Computed values

[DFT-PBEsol] Ge5 Pb4 Zr1 (I-4): conventional cell volume (20 atoms) = 620.4 Å³
[DFT (LDA)] Mo2 Se1 Te3 (Pm): cell volume = 278.4 Å³, number of formula units Z = 2
[r²SCAN+D3(BJ)] Br2 N1 P1 (Cmc21): cell volume V (16 atoms) = 439.1 Å³
[DFT (r2SCAN)] S1 Ti3 (Cmcm): volume of the unit cell = 240.0 Å³, number of formula units Z = 4
[r²SCAN+rVV10] Ta2CCl2 (R-3m): cell volume V (hexagonal axes, Z = 3) = 234.6 Å³
[DFT-PBE] Lu2Co2In (P4/mbm): conventional cell volume = 188.9 Å³, number of formula units Z = 2
[DFT (r2SCAN)] Mg4 O9 Sb2 (P-3c1): cell volume (30 atoms) = 323.1 Å³
[vdW-DF3-opt2] Be2C (beryllium carbide) (Fm-3m): conventional cell volume = 80.40 Å³, number of atoms in the cell = 12
[PET-OMat-S+D3(BJ) (machine-learned potential)] Nb3 P4 Ta1 (C2): unit cell volume (16 atoms) = 249.2 Å³
[rev-vdW-DF2] Hf1 Se6 Sn1 Ta1 (P3m1): volume of the unit cell (9 atoms) = 218.8 Å³, volume per atom = 24.31 Å³
[DFT (r2SCAN)] Al1 As2 B3 Sb2 (Cm): unit cell volume (Z = 2) = 291.7 Å³
[PET-MAD-S 1.6 (machine-learned potential)] Mg3 S1 Te2 (Imm2): conventional cell volume (Z = 2) = 354.6 Å³
[DFT (r2SCAN)] Co2 Mn1 Se4 (C2/m): unit cell volume = 253.4 Å³, number of formula units Z = 2
[hybrid DFT (HSE06)] La6Be3Sc4Si3O24 (I-43d): cell volume (160 atoms) = 1947 Å³, volume per atom = 12.17 Å³
[SevenNet-0 (machine-learned potential)] As2 Ga1 In2 N1 (Imm2): volume of the conventional unit cell (Z = 2) = 269.4 Å³
[DFT-PBEsol] Ga1 P2 Sb1 (Ima2): unit cell volume (32 atoms) = 699.4 Å³
[hybrid DFT (HSE06)] Ba3 Ca2 S6 Sr1 (Cm): unit cell volume (Z = 2) = 686.0 Å³
[HISS] stannite Cu2HgSnSe4 (I-42m): unit cell volume (16 atoms) = 392.7 Å³
[DFT-PBEsol] Cs2 Pb1 Se4 Zn2 (C2/m): cell volume (Z = 2) = 534.6 Å³, volume per atom = 29.70 Å³
[AM05] ZrTiN2 (P-6m2): unit-cell volume = 42.18 Å³, number of atoms in the cell = 4, volume per atom = 10.55 Å³
[rVV10] orthorhombic molybdenum trioxide: conventional cell volume = 206.8 Å³, number of atoms in the cell = 16
[DFT-PBEsol] Ba3 O5 Ti1 (P-43m): volume of the unit cell = 171.8 Å³, number of atoms in the cell = 9, volume per atom = 19.09 Å³
[DFT-PBEsol] Ge1 O8 Si1 Zr2 (C2): unit cell volume = 582.9 Å³, number of formula units Z = 2
[rev-vdW-DF2] As1 Rh1 Se3 (R-3): unit cell volume (hexagonal axes, Z = 6) = 680.4 Å³, volume per atom = 22.68 Å³